Crystal, Space group, Functional, Remark, Result
FeO, "C2/m, No. 12", DFT (r2SCAN), -, mean spins with what they induce (Fe) 3.86 μB
murdochite-type Ni6MnO8, Fm-3m, DFT (r2SCAN), -, mean spins with what they induce (Ni) 1.85 μB; mean spins with what they induce (Mn) 2.93 μB
EuPtGe, "P213, No. 198", r2SCAN+U, -, mean spins with what they induce (Eu) 7.03 μB
Sr2FeRuO6, "Fm-3m, No. 225", DFT (r2SCAN), -, mean spins with what they induce (Fe) 4.65 μB; mean spins with what they induce (Ru) 2.82 μB
Sr2GdWO6, C2/m, r2SCAN+U, -, mean spins with what they induce (Gd) 7 μB; mean spins with what they induce (W) 1 μB
Sr2MnMoO6, "C2/c, No. 15", r2SCAN+U, -, mean spins with what they induce (Mn) 5 μB
CrZrSbO6, "P42nm, No. 102", r2SCAN+U, -, mean spins with what they induce (Cr) 3 μB
RhGeO4, "Cmmm, No. 65", DFT (r2SCAN), -, mean spins with what they induce (Rh) 0.86 μB
EuTa2O6, "Pnma, No. 62", r2SCAN+U, -, mean spins with what they induce (Eu) 6.99 μB
Ti4ZnBi2, I4/mcm, DFT (r2SCAN), -, mean spins with what they induce (Ti) 1.23 μB
TiVPd, "P4/nmm, No. 129", DFT (r2SCAN), "The state that began with all its spins parallel has lost its moments, and lies 14 meV per spin above this order in r2SCAN, which is far less than parallel spins do in the model. So its spins don't follow the model, and none of these values can be relied on", mean spins with what they induce (V) 0.76 μB
LaGdS3, "Pnma, No. 62", DFT (r2SCAN), -, mean spins with what they induce (Gd) 7 μB
C14H8MnN8, "C2/c, No. 15", r2SCAN+rVV10, -, mean spins with what they induce (Mn) 5 μB
Eu3Si2S8, "R-3c, No. 167", r2SCAN+U, -, mean spins with what they induce (Eu) 6.32 μB
Tb3ReO7, "Amm2, No. 38", DFT (r2SCAN), "The state that began with all its spins parallel lies 131 meV per spin above this order in r2SCAN, which is far more than in the model. So its spins don't follow the model, and none of these values can be relied on", mean spins with what they induce (Re) 1.86 μB
EuZn2P2, "P-3m1, No. 164", r2SCAN+U, -, mean spins with what they induce (Eu) 6.99 μB